{"compound": "P63/mmc TaS2(0001) on Fd-3m ZnGa2O4(111)", "method": "r2SCAN+rVV10 with HSE06 band edges", "remark": "this method failed a lab check: a barrier's change between two metals on one substrate", "Schottky barrier Φn [eV]": 3.45, "Schottky barrier Φp [eV]": 0.972}
{"compound": "NbS2F2", "space_group": "P-1, No. 2", "system": "T = 600 K", "method": "r2SCAN+rVV10", "phonon frequency below which 50% of the heat is carried for a grain size of 100 nm [cm-1]": 69, "phonon frequency below which 90% of the heat is carried for a grain size of 100 nm [cm-1]": 159}
{"compound": "VO(PO4)", "space_group": "P4/n", "method": "r2SCAN+rVV10", "in-plane (ab) hole effective mass [m₀]": 10, "hole effective mass along the c axis [m₀]": 5.4}
{"compound": "Sc3IrO6", "space_group": "R-3, No. 148", "method": "DFT-r2SCAN", "K0 [GPa]": 197}
{"compound": "Na3PtRh3O8", "space_group": "R-3m", "method": "DFT-r2SCAN", "energy above the hull (EAH) [meV per atom]": 15, "energy of cohesion [eV/atom]": 4.42, "ρ [g/cm³]": 6.70, "ΔEf with SOC [eV/atom]": -1.227}
{"compound": "Au2TaAl", "space_group": "P4mm, No. 99", "method": "DFT-r2SCAN", "interband ε2 at 0.5 eV": 25, "interband ε2 at 0.75 eV": 40, "interband ε2 at 1 eV": 40, "interband ε2 at 1.25 eV": 27, "interband ε2 at 1.5 eV": 23, "interband ε2 at 2 eV": 24}
{"compound": "DyMnB4", "space_group": "Pbam, No. 55", "method": "DFT-r2SCAN", "total magnetization excluding 4f moments [μB per formula unit]": 0.00}
{"compound": "Ta2Ir2GaAs(1 1 2) surface", "space_group": "I-42d, No. 122", "method": "DFT-r2SCAN", "remark": "may be polar", "specific surface energy [J m-2]": 2.11}
{"compound": "C2H8FN4O4P", "space_group": "Cc, No. 9", "method": "r2SCAN+rVV10", "theoretical minimum vertical gap between the valence and conduction bands [eV]": 5.55}
{"compound": "orthorhombic AlInN2 (010) [wurtzite (10-10)]/orthorhombic BaPdS2 (110)", "method": "r2SCAN+rVV10", "work of interfacial separation [J m-2]": 0.943, "shortest interatomic distance across the interface [Å]": 2.70, "interface dipole potential [eV]": 1.31}
{"compound": "Rb2KNaPb4", "space_group": "Cmcm, No. 63", "method": "DFT-r2SCAN", "energy above the hull (EAH) [meV per atom]": 9, "energy of cohesion [eV/atom]": 2.18, "ρ [g/cm³]": 5.34, "ΔEf with SOC [eV/atom]": -0.367}
{"compound": "Zn2HfO4", "space_group": "C2/m", "method": "DFT-r2SCAN", "electron effective mass at 23° from the c axis [m₀]": 0.33, "electron effective mass m* along a direction tilted 23° from the reciprocal axis a* [m₀]": 0.40, "effective electron mass in the b direction [m₀]": 0.41}
{"compound": "CrAs", "space_group": "P6_3/mmc, No. 194", "method": "DFT-r2SCAN", "partial DOS of Cr 3d states at EF per eV and Cr atom": 0.46, "partial DOS of As 4s states at EF per eV and As atom": 0.014, "partial DOS of As 4p states at EF per eV and As atom": 0.13}
{"compound": "Fr4AtBr3", "space_group": "Cmmm, No. 65", "method": "r2SCAN+rVV10", "energy above the hull (EAH) [meV per atom]": 67, "ρ [g/cm³]": 5.23, "ΔEf with SOC [eV/atom]": -1.792}
{"compound": "Ba3SiO5", "space_group": "I4/mcm, No. 140", "method": "DFT-HSE06", "theoretical minimum vertical gap between the valence and conduction bands [eV]": 5.00}
{"compound": "film of cubic TmAu (110) on cubic cadmium sulfide (110)", "method": "r2SCAN+rVV10 with HSE06 band edges", "remark": "this method failed a lab check: a barrier's change between two metals on one substrate; 4f levels left out", "Schottky barrier Φn [eV]": -0.07, "Schottky barrier Φp [eV]": 2.18}
{"compound": "Ti4InN(0 1 0) surface", "space_group": "Cmcm, No. 63", "system": "outermost layer a half layer of Ti, subsurface TiInN", "method": "DFT-r2SCAN", "directionally averaged tensile surface stress [N/m]": 1.0}
{"compound": "SrSbAsO6", "space_group": "P312", "method": "DFT-PBEsol", "theoretical smallest valence-to-conduction band gap at the same k-point [eV]": 3.284}
{"compound": "La6Ir2Pt(0001) surface", "space_group": "P-31m, No. 162", "method": "DFT-PBEsol", "electron work function [eV]": 3.21}
{"compound": "Na4LiCoF8", "space_group": "Cmmm", "method": "r2SCAN+U shifted to the HSE06 gap", "static refractive index n(0)": 1.38, "ε_inf": 1.91, "index of refraction n for 589 nm light": 1.40, "double refraction at long wavelengths": 0.035, "birefringence value (Δn) at λ = 589 nm": 0.040, "Abbe's number": 37}
{"compound": "La5Al5Sn", "space_group": "P-6m2", "method": "DFT-r2SCAN", "average interband contribution to Im(ε) in the 800–2500 nm range": 38}
{"compound": "TaSiAs", "space_group": "P4/nmm, No. 129", "method": "r2SCAN + SOC", "remark": "The undoped crystal's own electrons and holes change the coefficient by 10 μV/K or more up to 10²¹ per cm³ at 300 K, up to 10²¹ at 600 K and up to 10²¹ at 900 K, and the second set's often at heavier doping and lower temperature too. Those values hang on the overlap, and on giving electrons and holes the same relaxation time. r2SCAN can close a real gap. HSE06 gives these bands no gap", "intrinsic electron or hole concentration at 300 K [per cm³]": 6e+20, "intrinsic electron or hole concentration at 600 K [per cm³]": 7.7e+20, "intrinsic electron or hole concentration at 900 K [per cm³]": 9.8e+20}
{"compound": "AuSnF6", "space_group": "P-1", "method": "DFT-HSE06", "maximum absolute local magnetic moment on Au (atomic-sphere integration) [μ_B]": 0.64}
{"compound": "Rb2BO3", "space_group": "P63/mmc", "method": "DFT-r2SCAN", "electron band mass [m₀]": 9.00}